r2SCAN+U predicts that ZnFeSnO4 (Imma, #74) has a magnetic moment of 0.0 μB/atom. r2SCAN predicts that GdBi3Fe4O12 (Pm) (remark: the magnetic order is undecided) has a magnetic moment of 0.3 μB/atom. HSEsol gives ScP (F-43m, #216) a magnetic moment of 0.0 μB/atom. r2SCAN+rVV10 predicts that AlTiS3 (C2/m, #12) has a magnetic moment of 0.0 μB/atom. r2SCAN gives MnPdAl2 (P4/mmm, #123) a magnetic moment of 0.7 μB/atom. r2SCAN predicts that CrV3Se6 (R3, #146) has a magnetic moment of 0.9 μB/atom. r2SCAN+rVV10 gives LaAgMgSe3 (Cmcm) a magnetic moment of 0.0 μB/atom. r2SCAN+U gives Sr4CoHfO8 (Cmmm, #65) a magnetic moment of 0.0 μB/atom.